Within r²SCAN+rVV10, CeSbTe (P4/nmm) is found to have a magnitude of the Ce spin magnetic moment with spin-orbit coupling of 0.90 μB. K2NaPuF8 (I4/mmm) was studied in r²SCAN+U, where its magnitude of the Pu spin magnetic moment with spin-orbit coupling equals 2.63 μB and its total spin moment M_spin with spin–orbit coupling (SOC) equals 2.86 μB per formula unit.